First-principles data

At the DFT (r2SCAN) level, AgInCr4S8 (F-43m) shows a mean Bader basin volume (Ag) of 21.3 Å³, a mean Bader basin volume (In) of 18.8 Å³, a mean Bader basin volume (Cr) of 9.9 Å³ and a mean Bader basin volume (S) of 23.6 Å³.
According to r²SCAN+U, CoGeF6 (R-3, #148) (at 600 K) has a frequency below which heat is carried (50%) of 64 cm-1 and a frequency below which heat is carried (90%) of 192 cm-1.
At the DFT (r2SCAN) level, Ti13Rh8Al9 (R3m, #160) shows a mean Bader basin volume (Ti) of 11.2 Å³, a mean Bader basin volume (Rh) of 28.8 Å³ and a mean Bader basin volume (Al) of 9.6 Å³.
At the DFT (r2SCAN) level, Mn2Pd5Sb (Pbam, #55) shows a field gradient Vzz (Mn) of -1.21 ×10²¹ V/m², a field gradient's asymmetry (Mn) of 1, a quadrupole coupling size (Mn) of 9.63 MHz, a highest NQR line (Mn) of 2.55 MHz, a field gradient Vzz (Sb) of 4.18 ×10²¹ V/m² and a field gradient's asymmetry (Sb) of 0.04.
At the r²SCAN+rVV10 level, CaAs2O6 (P-31m, #162) shows a formation energy of -2.00 eV per atom.
At the hybrid DFT (HSE06) level, Mg5S4Se (I4/mmm) (remark: doubtful) shows a mean electron effective mass of 0.33 electron masses.
At the DFT (r2SCAN) level, KAlH2 (Cmcm, #63) shows a bulk modulus of 20 GPa.
At the DFT (r2SCAN) level, Y2WO6 (P2_12_12_1, #19) shows a formation energy of -3.31 eV per atom. Measurements on Y2WO6 (P2/c) find a formation enthalpy of -2929 kJ/mol.
According to r²SCAN+U, Na3FeSiO4(CO3) (P2_1/m, #11) has a distance to the next valence band of its spin of 0.00 eV.
At the DFT (r2SCAN) level, Mg3IrCu (Cmcm, #63) shows a states at Fermi level with spin-orbit coupling of 0.35 per eV per atom and a cohesive energy with spin-orbit coupling of 3.29 eV/atom.
At the DFT (r2SCAN) level, Hf3AuIn2 (P4/mmm, #123) shows a permittivity at 633 nm (ε1) of -0.43 and a permittivity at 633 nm (ε2) of 13.
At the DFT (PBEsol) level, MgCo2Mn2O8 (Imm2) (temperature: 300) shows a share of the heat-carrying phonons' scattering that is by four-phonon collisions at 300 K by the Boltzmann equation in PBEsol of 2.7 % and a free path beyond which half of the heat is carried at 300 K by the Boltzmann equation in PBEsol of 123.4 nm.